Computed values

[PBE+D3(BJ)] TaMoSe4 [P-6m2]: volume of the conventional unit cell (6 atoms) = 123.2 Å³, volume per atom = 20.54 Å³
[rev-vdW-DF2] monoclinic Mo2HfSe6 [No. 12]: conventional cell volume (18 atoms) = 398.1 Å³
[GFN1-xTB (tight binding)] rhombohedral Mo6SnS8 [No. 148]: conventional cell volume (hexagonal axes) = 843.6 Å³, number of formula units Z = 3
[DFT-PBEsol] monoclinic Na3FeSiCO7 [No. 11] (remark: not the ground state): unit cell volume = 301.7 Å³, number of atoms in the cell = 26